First-principles data

V2PaK3O8 [C2/m] by DFT-r2SCAN → distance to the next valence band of its spin 0.00 eV
LiCe(BH4)3Cl [I-43m] by DFT-r2SCAN → distance to the next valence band of its spin 0.00 eV, distance to the valence top of the other spin 2.80 eV